DFT results

With r2SCAN+rVV10, we obtain for (La2O3)0.695(HfO2)0.305 glass (remark: a learned potential made the glass) a k_min(300 K) in the Cahill-Pohl model of 0.70 W/(m·K), a high-temperature amorphous limit of thermal conductivity (Cahill–Pohl) of 0.76 W/(m·K), a longitudinal sound speed cL of 4.37 km s⁻¹ and a shear-wave velocity VS of 2.19 km s⁻¹.
Calculations on Ta2Pt3S8 (space group Pbam) with r2SCAN+SOC (remark: The undoped crystal's own electrons and holes change the coefficient by 10 μV/K or more up to 10¹⁸ per cm³ at 600 K and up to 10¹⁹ at 900 K, and the second set's often at heavier doping and lower temperature too. Those values, of which some even have their sign reversed, hang on the gap, and on giving electrons and holes the same relaxation time. r2SCAN usually makes a gap too narrow) yield an intrinsic a-axis conductivity per unit relaxation time (σa/τ) at T = 600 K of 0.0014 ×10¹⁸ per Ω m s, an intrinsic a-axis conductivity per unit relaxation time (σa/τ) at T = 900 K of 0.032 ×10¹⁸ per Ω m s, a σbb/τ at zero doping and T = 600 K of 0.0011 ×10¹⁸ per Ω m s, a σbb/τ at zero doping and T = 900 K of 0.023 ×10¹⁸ per Ω m s, an intrinsic c-axis conductivity per unit relaxation time (σc/τ) at T = 600 K of 0.0076 ×10¹⁸ per Ω m s and an intrinsic c-axis conductivity per unit relaxation time (σc/τ) at T = 900 K of 0.18 ×10¹⁸ per Ω m s.
Calculations on CoBO3 (space group P-1) with r2SCAN+U yield an effective mass of holes in a direction inclined at 16° to [11−1] of 1.7 m₀, a hole effective mass at 21° from the normal to the ac plane of 6.2 m₀ and an effective mass of holes in a direction inclined at 14° to [101] of 15 m₀.
With DFT (r2SCAN), we obtain for HfFeAs (space group Pnma) a Fe spin moment magnitude (with SOC) of 2.47 μ_B.
Calculations on Sn4TeS3 (space group Pm) (at 300 K) with r2SCAN+rVV10 yield a lattice thermal conductivity along the a axis within a single 100 nm grain of 0.79 W/(m·K), a κL along b in a single 100 nm grain of 1.9 W/(m·K) and a lattice thermal conductivity κL of an individual 100 nm crystallite along the c axis of 0.43 W/(m·K).
With r2SCAN+U, we obtain for MnIn2CrO6 (space group P1) an electron effective mass m* of 2.60 m₀.
Calculations on Rb2CeO3 (space group C2/m) with DFT (r2SCAN) yield a Rb RMS displacement per axis at 298 K of 0.141 Å, a Ce RMS displacement per axis at 298 K of 0.081 Å and an O RMS displacement per axis at 298 K of 0.106 Å.
Calculations on Sr2FeO4 (space group P21/c) with r2SCAN+U yield a number of electrons in occupied 3d states per Fe atom of 5.7, a VBM-referenced center of mass of the occupied Fe 3d partial DOS of -4.79 eV, a number of electrons in occupied 2p states per O atom of 5.1 and a VBM-referenced center of mass of the occupied O 2p partial DOS of -2.13 eV.
Calculations on uranium oxyselenide (UOSe) (space group P4/nmm) with DFT (r2SCAN) yield a distance between the nearest uranium and oxygen atoms of 2.35 Å and a distance between the nearest uranium and selenium atoms of 3.06 Å.
Calculations on substitutional F on the S site in Mg5SeS4 (space group I4/mmm) (site 4e at 0 0 0.1, in the growth that favours it most) with r2SCAN with HSE06 band edges yield a formation energy with the Fermi level at midgap of 0.25 eV.
With r2SCAN+rVV10, we obtain for GaP(110) deposited on YScO3(100) a work of separation of 1.41 J m-2, a minimum interfacial distance of 1.93 Å and an interface dipole barrier of 1.35 eV.
With r2SCAN+rVV10, we obtain for BiIn2AlS6 (space group C2/c) a number of electrons in occupied 6s states per Bi atom of 2.0, a VBM-referenced center of mass of the occupied Bi 6s partial DOS of -9.77 eV, a number of electrons in occupied 6p states per Bi atom of 2.1, a number of electrons in occupied 5s states per In atom of 0.9, a VBM-referenced center of mass of the occupied In 5s partial DOS of -6.19 eV and a number of electrons in occupied 5p states per In atom of 1.5.
With r2SCAN+rVV10, we obtain for TaNi2Te2Se (space group P21/m) (remark: metallic, and in good metals electrons carry most of the heat) a K/G of 1.98, a longitudinal speed of sound of 2.72 km s⁻¹, a speed of sound (transverse waves) of 1.50 km s⁻¹, a mean sound speed of 1.67 km s⁻¹, a θD of 177 K and a κph,min of 0.40 W/(m·K).
With DFT (r2SCAN), we obtain for the (11-22) surface of BaPdWO6 (space group P312) (ending in half a plane of O over O, half a plane of O and BaPdW) a lowest empty surface level below the bottom of the conduction band of 1.25 eV and a mean tensile surface stress (τ11 + τ22)/2 of 0.3 N/m.
Calculations on Zr2PbB (space group R-3m) (on the lattice of Zr2GaB) with DFT (r2SCAN) yield a theoretical bandgap of 0.00 eV.
Calculations on conduction-band electrons in BaIn2F8 (space group C2/m) with r2SCAN+SOC yield a S (600 K, doping 1e+18 cm⁻³) of -491 μV/K, a S (600 K, doping 1e+19 cm⁻³) of -296 μV/K and a S (600 K, doping 1e+20 cm⁻³) of -122 μV/K.
With DFT (r2SCAN), we obtain for Nowotny–Juza lithium zinc arsenide an E_f of -0.63 eV atom⁻¹.
With r2SCAN shifted to the HSE06 gap, we obtain for SrZrN2 (space group I41/amd) a static index of refraction (electronic only) of 3.16, a high-frequency relative permittivity of 9.98, an index of refraction at 589 nm of 3.01, a birefringence Δn at long wavelengths of 0.429, a birefringence at 589 nm of 0.380 and a direct absorption onset at α = 1 μm⁻¹ of 0.77 eV.
With DFT (r2SCAN), we obtain for LaYGa6 (space group P-6m2) a ρλ along the worst axis of 36.1 ×10⁻¹⁶ Ω m².
Calculations on 121Sb Mössbauer spectroscopy of AgSb4Te7 (space group P-3m1) with r2SCAN+rVV10 yield a mean isomer shift δ with respect to InSb of -5.52 mm/s.
With DFT (r2SCAN), we obtain for Y2TiNbSi2 (space group P-4m2) a C11 of 148 GPa, a C12 of 95.6 GPa, a C13 of 58.2 GPa, a C33 of 174 GPa, a C44 of 67.8 GPa and a C66 of 83.6 GPa.
With DFT (r2SCAN), we obtain for Zr2Cu2Si2AsP (space group P4mm) an atomic volume of 15.7 Å³/atom.
With r2SCAN+rVV10, we obtain for (GeO2)0.328(SnO2)0.305(In2O3)0.13(ZnO)0.237 glass (remark: a learned potential made the glass) a dielectric constant (electronic part) of 3.97 and a static dielectric constant of 13.3.
With r2SCAN+rVV10, we obtain for Cs3U2NpS9 (space group P-3m1) an atomic volume of 28.5 Å³/atom.